[PBEsol+DMFT] TiCo4Ge3 (I4/mmm), at 9 GPa: highest long-lived on-site d-electron moment in the paramagnetic (PM) phase = 0.322 μB, largest equal-time local magnetic moment of any d shell = 1.577 μB, quasiparticle mass enhancement = 1.554
[PBEsol+DMFT] Co5Al3 (P3m1): highest long-lived on-site d-electron moment in the paramagnetic (PM) phase = 0.917 μB, largest equal-time local magnetic moment of any d shell = 1.668 μB, quasiparticle mass enhancement = 2.124
[PBEsol+DMFT] Y3Pd3Si2Ge (P-62m): highest long-lived on-site d-electron moment in the paramagnetic (PM) phase = 0.031 μB, largest equal-time local magnetic moment of any d shell = 0.781 μB, quasiparticle mass enhancement = 1.017
[PBEsol+DMFT] RuCd2 (P4/mmm): highest long-lived on-site d-electron moment in the paramagnetic (PM) phase = 0.359 μB, largest equal-time local magnetic moment of any d shell = 1.435 μB, quasiparticle mass enhancement = 1.485
[PBEsol+DMFT] LiBa3Ru2O9 (P-3m1), neutral Li interstitial, 30-atom cell: highest long-lived on-site d-electron moment in the paramagnetic (PM) phase = 1.806 μB, largest equal-time local magnetic moment of any d shell = 2.315 μB
[PBEsol+DMFT] NiSi2 (Fm-3m), Re substituting for Ni, 1 in 8: highest long-lived on-site d-electron moment in the paramagnetic (PM) phase = 0.012 μB, largest equal-time local magnetic moment of any d shell = 0.973 μB
[PBEsol+DMFT] VPt2SSe5 (Cm): highest long-lived on-site d-electron moment in the paramagnetic (PM) phase = 1.180 μB, largest equal-time local magnetic moment of any d shell = 2.036 μB, quasiparticle mass enhancement = 2.756
[PBEsol+DMFT] manganese (Mn) (Fm-3m): highest long-lived on-site d-electron moment in the paramagnetic (PM) phase = 0.588 μB, largest equal-time local magnetic moment of any d shell = 2.115 μB